Simulation summary

| formula | space group | theory | remark | result | measured |
|---|---|---|---|---|---|
| MnAs3O9 | C2221 | r2SCAN+U | - | E_above_hull 121 meV per atom; ρ 4.35 g/cc | - |
| KBaAs | No. 194 | r2SCAN+rVV10 | - | E_above_hull 0.0 meV per atom; E_coh 3.09 eV per atom; ρ 4.25 g/cc | - |
| K2CaP4O12 | I-4 | r²SCAN | - | E_above_hull 0.0 meV per atom; E_coh 5.30 eV per atom; ρ 2.70 g/cc | - |
| Cd2TcBr8 | C2/m | r2SCAN+rVV10 | - | E_above_hull 22 meV per atom; E_coh 2.73 eV per atom; ρ 4.89 g/cc | - |
| MnTe2S6 | No. 12 | r2SCAN+rVV10 | - | E_above_hull 81 meV per atom; E_coh 3.18 eV per atom; ρ 4.04 g/cc; formation enthalpy with spin-orbit coupling -0.177 eV per atom | - |
| Gd2SiCl2 | No. 164 | r2SCAN+rVV10 | - | E_above_hull 10 meV per atom; E_coh 5.01 eV per atom; ρ 5.15 g/cc | - |
| LiAcOS | P4/nmm | r²SCAN | - | E_above_hull 0.0 meV per atom; E_coh 5.44 eV per atom; ρ 6.17 g/cc; formation enthalpy with spin-orbit coupling -2.710 eV per atom | - |
| Ag3NbS4 | Pmn21 | r²SCAN | - | E_above_hull 9 meV per atom; E_coh 3.91 eV per atom; ρ 4.83 g/cc | - |
| Na2VOF5 | No. 1 | r²SCAN | - | E_above_hull 23 meV per atom; E_coh 4.53 eV per atom; ρ 2.47 g/cc | - |
| Li9Co7O16 | No. 2 | r2SCAN+U | - | E_above_hull 9 meV per atom; ρ 4.77 g/cc | - |
| Ca3As4 | No. 43 | r2SCAN+rVV10 | - | E_above_hull 3 meV per atom; E_coh 3.82 eV per atom; ρ 4.08 g/cc | - |
| Cs6K3GaSb4 | No. 194 | r2SCAN+rVV10 | - | E_above_hull 0.0 meV per atom; E_coh 2.18 eV per atom; ρ 4.13 g/cc; formation enthalpy with spin-orbit coupling -0.634 eV per atom | density = 4.075 g/cm³ (hexagonal, calculated from X-ray cell) |
| Li2InVF6 | P1 | r2SCAN+U | - | E_above_hull 72 meV per atom; ρ 3.49 g/cc | - |
| CoSb2F8 | No. 12 | r2SCAN+U+rVV10 | - | E_above_hull 108 meV per atom; ρ 4.13 g/cc; formation enthalpy with spin-orbit coupling -2.332 eV per atom | - |
| CsKCd2As2 | P4mm | r2SCAN+rVV10 | - | E_above_hull 15 meV per atom; E_coh 2.29 eV per atom; ρ 5.13 g/cc | - |
| Ca5Si2O8(SO4) | Pnma | r²SCAN | - | E_above_hull 2 meV per atom; E_coh 5.88 eV per atom; ρ 2.99 g/cc | density = 2973 kg/m³ (silicocarnotite type, X-ray) |
| Ra2Cu2PuSe5 | No. 12 | r2SCAN+rVV10 | - | E_above_hull 0.0 meV per atom; E_coh 4.41 eV per atom; ρ 7.53 g/cc; formation enthalpy with spin-orbit coupling -1.526 eV per atom | - |
| Rb4RuO4 | No. 12 | r²SCAN | - | E_above_hull 0.0 meV per atom; E_coh 3.65 eV per atom; ρ 4.40 g/cc | - |
| TlMnInBr6 | No. 163 | r2SCAN+U+rVV10 | - | E_above_hull 31 meV per atom; ρ 4.80 g/cc; formation enthalpy with spin-orbit coupling -1.038 eV per atom | - |
| SrPbCl4 | I41/amd | r2SCAN+rVV10 | - | E_above_hull 20 meV per atom; E_coh 3.89 eV per atom; ρ 4.31 g/cc; formation enthalpy with spin-orbit coupling -2.122 eV per atom | - |
| CsCuRhF6 | Imma | r²SCAN | - | E_above_hull 0.0 meV per atom; E_coh 3.86 eV per atom; ρ 4.86 g/cc | - |
| Cs3CeDy3Se8 | No. 166 | r2SCAN+rVV10 | 4f levels left out | E_above_hull 18 meV per atom; ρ 5.43 g/cc | - |
| RbK5As2 | No. 156 | r2SCAN+rVV10 | - | E_above_hull 2 meV per atom; E_coh 1.91 eV per atom; ρ 2.40 g/cc | - |
| InAlTe2 | No. 140 | r2SCAN+rVV10 | - | E_above_hull 0.0 meV per atom; E_coh 3.30 eV per atom; ρ 5.44 g/cc; formation enthalpy with spin-orbit coupling -0.439 eV per atom | - |
| Li2PbSiSe4 | No. 8 | r²SCAN | - | E_above_hull 6 meV per atom; E_coh 3.53 eV per atom; ρ 4.95 g/cc; formation enthalpy with spin-orbit coupling -0.903 eV per atom | - |
| VF3 | No. 14 | r2SCAN+U | - | E_above_hull 0.0 meV per atom; ρ 3.49 g/cc | VF3 (rhombohedral, R-3c): density = 3360 kg/m³, or 3.36 g/cm³ |
| CaLaPTe | R3m | r2SCAN+rVV10 | - | E_above_hull 57 meV per atom; E_coh 4.94 eV per atom; ρ 4.71 g/cc; formation enthalpy with spin-orbit coupling -1.813 eV per atom | - |
| Hg2ZnS3 | No. 36 | r²SCAN | - | E_above_hull 27 meV per atom; E_coh 2.34 eV per atom; ρ 6.59 g/cc; formation enthalpy with spin-orbit coupling -0.470 eV per atom | - |
| Ca2Ta2O7 | No. 63 | r²SCAN | - | E_above_hull 36 meV per atom; E_coh 6.92 eV per atom; ρ 6.26 g/cc; formation enthalpy with spin-orbit coupling -3.289 eV per atom | - |
| AgGaTe2 | No. 115 | r2SCAN+rVV10 | - | E_above_hull 32 meV per atom; E_coh 3.07 eV per atom; ρ 5.95 g/cc; formation enthalpy with spin-orbit coupling -0.262 eV per atom | AgGaTe2 (I-42d): cohesive energy = 2.81 eV per atom (heat of atomization), formation enthalpy = -119.6 kJ/mol (298 K, EMF); AgGaTe2 (chalcopyrite, I-42d): density = 6.05 g/cm³ (X-ray) |
| SrF2 | P-62m | r²SCAN | - | E_above_hull 33 meV per atom; E_coh 5.39 eV per atom; ρ 4.78 g/cc | SrF2 (Fm-3m): cohesive energy = 1534 kJ/mol (atomization energy of the solid), density = 4.24 g/cm³ (293 K) |
| P2O3 | No. 14 | r2SCAN+rVV10 | - | E_above_hull 167 meV per atom; E_coh 4.78 eV per atom; ρ 2.48 g/cc | P4O6 (P21/m): cohesive energy = 4393.7 kJ/mol (enthalpy of atomisation at 298.15 K), density = 2.135 g/cm³ (294 K, dilatometry) |